DFT results

hybrid DFT (HSE06) gives TiPtCuAl (F-43m) a DOS near E$_{F}$ (about ±0.2 eV) of 0.167 states/eV per atom and a mean carrier speed at the Fermi energy of 2.711 10⁵ m/s.
DFT-PBEsol predicts that Ga4Cd (C2/m) has an enthalpy of formation of 0.1 eV per atom.
WC predicts that the (10-10) surface of Sr3InO (P63/mmc) (12.6 Å film) (remark: doubtful: it includes the strain energy of another functional's geometry) has a surface energy σ of 0.8 J/m².
MACE-MPA-0 (machine-learned potential) gives MoNi (Pmma) (remark: without LO-TO splitting) a maximum zone-center phonon frequency (no LO-TO splitting) of 201 cm^-1.
DFT (r2SCAN) predicts that Ba2Pt (P42/mnm) has a Fermi-level DOS projected onto Ba 5d orbitals (per eV per Ba atom) of 0.33 and a Fermi-level DOS projected onto Pt 5d orbitals (per eV per Pt atom) of 0.034.
r2SCAN+rVV10 gives ordered Sr$_{0.75}$Ca$_{0.25}$S (Cmmm) (calculated at 600 K) a percentage ratio of third-order to harmonic forces under classical thermal sampling of 24, a four-phonon percentage of the total scattering rate of heat-carrying phonons of 13 and a coherence contribution to lattice thermal conductivity in percent of 5.
DFT (r2SCAN) predicts that O-Ti$_{2}$NbAl has a density of electronic states at ε$_{F}$ of 0.70 per eV per atom.
GW (G0W0@r2SCAN) gives LiAg$_{2}$SbSe$_{4}$ (I$\bar{4}$) a computed minimum direct band gap of 1.171 eV.
DFT (r2SCAN) predicts that Ti$_{5}$In$_{2}$Si$_{2}$ (Cmce) has a number of 3d electrons per titanium atom in filled states of 3.0, a centroid of the occupied Ti 3d PDOS (E$_{F}$ = 0) of -1.52 eV, a number of 5s electrons per indium atom in filled states of 1.2, a centroid of the occupied In 5s PDOS (E$_{F}$ = 0) of -5.85 eV, a number of 5p electrons per indium atom in filled states of 2.4 and a centroid of the occupied In 5p PDOS (E$_{F}$ = 0) of -2.36 eV.
r2SCAN+U gives FeGaTeO$_{6}$ (P$\bar{3}$1c) (calculated at 300 K) an intragranular κ$_{lat}$ along the a axis (grain size 100 nm) of 6.2 W/mK, a b-axis κ$_{ph}$ within one 100 nm crystallite of 6.2 W/mK and an intragranular κ$_{lat}$ along the c axis (grain size 100 nm) of 5.5 W/mK.
r2SCAN with HSE06 band edges predicts that interstitial La in cubic La2O3 (Ia-3) (in the growth that favours it most) has a formation energy E$_{f}$ of the defect with charge +3 for a Fermi level at the top of the valence band of -8.39 eV.
r2SCAN+rVV10 predicts that perovskite CsCaCl$_{3}$ has a zz component of the Cs electric-field-gradient tensor in its principal axis system of 0.00 ×10²¹ V/m², a zz component of the Ca electric-field-gradient tensor in its principal axis system of 0.00 ×10²¹ V/m², a zz component of the Cl electric-field-gradient tensor in its principal axis system of 3.09 ×10²¹ V/m², an asymmetry parameter η of the Cl EFG tensor of 0.00, a Cl quadrupolar coupling constant C$_{Q}$ (absolute value) of 6.11 MHz and a highest-frequency Cl NQR line of 3.05 MHz.
DFT (r2SCAN) predicts that Cu$_{2}$Cr$_{3}$TaS$_{8}$ (Pmma) has a density of electronic states at ε$_{F}$ of 0.23 per eV per atom.
r2SCAN+rVV10 shifted to the HSE06 gap predicts that Ba4Zr3S10 (I4/mmm) has a computed blueshift of the absorption onset from the bandgap of 0.76 eV, an energy at which direct absorption first reaches 10 per micrometre of 2.40 eV, a linear absorption coefficient (direct transitions, 589 nm) of 2.8 per μm and a η$_{max}$ of an ideal 0.5 μm thick solar cell (direct transitions only) of 16.9 %.
DFT-PBEsol gives the (0 1 0) surface of Co$_{2}$PtNi$_{3}$ (Amm2) (film 5.1 angstroms in thickness) an average distance from each atom to its closest neighbor of 2.352 angstrom, an extent of the slab's atomic coordinates along the surface normal of 4.011 angstrom and a minimum nearest-neighbour distance of 2.288 angstrom.
r2SCAN with HSE06 band edges gives a N$_\text{O}$ center in BaZn$_{2}$Si$_{2}$O$_{7}$ (Cmcm) (Wyckoff position 8g (0.19, 0.97, 0.25)) a number of unpaired electrons per defect of charge +1 of 2, a number of unpaired electrons per defect of charge 0 of 1 and a number of unpaired electrons per defect of charge -1 of 0.00.
MS-B86bl predicts that PtAlIn (P4/nmm) (1 + 1 superlattice) has a DOS near E$_{F}$ (about ±0.4 eV) of 0.379 states/eV per atom.
MS1 predicts that Pb$_{4}$CGe$_{3}$ (P3m1) has an enthalpy of formation of 0.6 eV per atom.
r2SCAN+U gives RbPu3O9 (P-1) a spin polarization of the current of 100 %.
DFT (r2SCAN) gives Ti$_{3}$SnH (Pm$\bar{3}$m) an average atomic basin volume of titanium from Bader analysis of 12.7 Å^3, an average atomic basin volume of tin from Bader analysis of 28.2 Å^3 and an average atomic basin volume of hydrogen from Bader analysis of 6.0 Å^3.
hybrid DFT (HSE06) predicts that a H$_\text{i}$ center in γ-Si$_{3}$N$_{4}$ (Fd$\bar{3}$m) has a (-/+) transition level above the valence band of 2.95 eV and a (-/+) transition level below the conduction band of 1.80 eV.
DFT-PBEsol predicts that B$_{5}$N$_{3}$PAs (Imm2) (under 4 GPa) has a minimum optical phonon frequency ω$_{min}$ at the Γ point (imaginary modes negative) of 151.6 cm^-1, an average lattice thermal conductivity at 300 K of 103.3 W/mK and a directionally averaged lattice thermal conductivity at 300 K without isotope scattering of 109.1 W/mK.
DFT (r2SCAN) gives Bi2Cu5B4O14 (P-1) an elastic constant C$_{24}$ of 7.7 GPa, an elastic constant C$_{25}$ of -7.9 GPa, an elastic constant C$_{26}$ of -34.8 GPa, an elastic constant C$_{34}$ of 0.6 GPa, an elastic constant C$_{35}$ of -8.5 GPa and an elastic constant C$_{36}$ of -0.2 GPa.
r2SCAN+U+rVV10 predicts that HgMoCl$_{6}$ (P$\bar{1}$) has an enthalpy of formation of -0.9 eV per atom.